* In2GaB3N6 (Cm): PET-MAD-S 1.6 (machine-learned potential) unit cell volume 229.3 Å³, number of formula units Z 2
* CoNi2Cu5 (C2/m): MACE-MPA-0 (machine-learned potential) unit cell volume (Z = 2) 185.5 Å³, volume per atom 11.59 Å³